DFT results

## InSbSe2 (C2/c)
WC results
density of states within about 0.2 eV of the Fermi energy: 0.219 states/eV per atom

## monoclinic C5H13Cl3N2Zn (P21)
optB88-vdW results
calculated direct band gap: 5.546 eV

## monoclinic Mn3Co2IrSi6 (C2/m)
r²SCAN+rVV10 results
density of states within about 0.4 eV of the Fermi energy: 0.295 states/eV per atom

## monoclinic Fe2Te4O11 (P21/c)
r²SCAN+U results
energy above hull (E_hull): 0.0 meV atom⁻¹
mass per unit volume: 5.39 g/cc
ΔHf (incl. SOC): -1.306 eV per atom

## tetragonal CoRhSn4 (I4/mcm)
r²SCAN results
magnetic moment: 0.00 μB/atom

## monoclinic Sr2AgGaF8 (C2/m)
r²SCAN results
remark: elastically unstable
second-order elastic constant C46: -6.4 GPa

## rhombohedral PdNi2Sn4 (R-3m), pressure: 8 GPa
HSE12 results
calculated band-gap energy: 0.00 eV

## monoclinic Y4CSe (P2/m)
r²SCAN results
density of electronic states at εF: 0.49 per eV per atom

## monoclinic NaAgMnTe3 (P21/m)
r²SCAN+rVV10 results
ρλ figure of merit along the worst transport axis: 107 ×10⁻¹⁶ Ω m²
transport spin polarization: 55 %

## monoclinic Tl3PbCu2F9 (C2)
r²SCAN+U results
magnetic moment: 0.00 μB/atom

## tetragonal Mg5Cu (P4/mmm)
r²SCAN results
ratio of absorption cross-section to particle volume for a small sphere suspended in water at wavelengths of 400 to 700 nm: 5.8 μm²/μm³
ratio of absorption cross-section to particle volume for a small sphere suspended in water at wavelengths of 700 to 1350 nm: 1.5 μm²/μm³

## rhombohedral Rb2NaRh3F12 (R-3m)
r²SCAN results
Rb 4p electron count per atom (filled states): 6.0
centre of gravity of the occupied Rb 4p states with respect to the top of the valence band: -9.52 eV
Rh 4d electron count per atom (filled states): 7.0
centre of gravity of the occupied Rh 4d states with respect to the top of the valence band: -2.13 eV
F 2p electron count per atom (filled states): 5.6
centre of gravity of the occupied F 2p states with respect to the top of the valence band: -4.39 eV